First-principles data

Q: What does PBE give for In3GaN4 (Pm)?
A: The volume of the unit cell is 119.6 Å³ and the number of formula units Z is 1.

Q: What does optB86b-vdW give for TiS3 (P21/m)?
A: The unit-cell volume (Z = 2) is 147.0 Å³ and the volume per atom is 18.38 Å³.

Q: What does HSE06 give for LaY7O12 (C2/c)?
A: The unit cell volume (Z = 4) is 1218 Å³.

Q: What does r2SCAN give for MoRu2 (P63/mmc)?
A: The unit-cell volume (Z = 2) is 85.12 Å³ and the volume per atom is 14.19 Å³.

Q: What does PBE give for Ta2SiC (P4/mmm)?
A: The cell volume (4 atoms) is 56.69 Å³.

Q: What does r2SCAN give for BaSr2ZrSn2O9 (P3m1)?
A: The unit-cell volume (15 atoms) is 208.4 Å³.

Task: estimate the r2SCAN result for ScZrTi2Bi2 (I4mm).
Answer: unit-cell volume (Z = 2) 265.6 Å³

Q: What does r2SCAN+D3(BJ) give for IrPtAl2 (Cmme)?
A: The unit cell volume (16 atoms) is 224.5 Å³ and the volume per atom is 14.03 Å³.

Task: estimate the PBEsol result for WFeCo4Al2 (R-3m).
Answer: conventional cell volume (hexagonal axes) 283.4 Å³ and number of formula units Z 3

Q: What does PBEsol give for B82 Ni2In?
A: The volume of the conventional unit cell (6 atoms) is 80.75 Å³.

Q: What does r2SCAN give for Sc5Ir4In (P4/mmm)?
A: The volume of the unit cell (10 atoms) is 178.9 Å³ and the volume per atom is 17.89 Å³.

Q: What does LDA give for Rb2PdF3Br (Amm2)?
A: The conventional cell volume is 281.3 Å³, the number of formula units Z is 2 and the volume per atom is 20.09 Å³.

Task: estimate the PET-OMat-S (machine-learned potential) result for FePt2Cd (P4/mmm).
Answer: unit-cell volume (4 atoms) 63.23 Å³ and volume per atom 15.81 Å³

Task: estimate the PET-MAD-S 1.6 (machine-learned potential) result for PdPt2NiSi4 (Pm).
Answer: conventional cell volume (8 atoms) 114.1 Å³ and volume per atom 14.26 Å³

Task: estimate the PBE result for ThCuSn (I41md).
Answer: volume of the conventional unit cell (12 atoms) 289.0 Å³

Q: What does r2SCAN give for CaMnF6 (R-3m)?
A: The unit-cell volume (hexagonal axes) is 275.1 Å³ and the number of atoms in the cell is 24.

Q: What does mBEEF give for Ag2LiSb (P63/mmc)?
A: The conventional cell volume is 158.4 Å³ and the number of formula units Z is 2.

Q: What does r2SCAN+U give for TlCrO4Cl (P4/n)?
A: The unit-cell volume is 248.5 Å³ and the number of atoms in the cell is 14.

Q: What does r2SCAN give for Mn2PtZn (F-43m)?
A: The unit cell volume is 230.6 Å³, the number of formula units Z is 4 and the volume per atom is 14.41 Å³.

Task: estimate the r2SCAN+rVV10 result for Si2BC2P (Cmc21).
Answer: volume of the conventional unit cell 258.0 Å³ and number of formula units Z 4

Q: What does r2SCAN+rVV10 give for In3AlGeSiAs4 (Cm)?
A: The unit cell volume is 507.8 Å³ and the number of formula units Z is 2.

Q: What does optB88-vdW give for Pd4AuAgSn4 (Pm)?
A: The unit cell volume is 205.0 Å³ and the number of formula units Z is 1.

Task: estimate the PBEsol result for Pb2Mg2SSe3 (P3m1).
Answer: volume of the unit cell 242.7 Å³ and number of formula units Z 1

Q: What does r2SCAN+U give for Ba3Ni2O5 (C2)?
A: The unit-cell volume is 706.0 Å³ and the number of atoms in the cell is 40.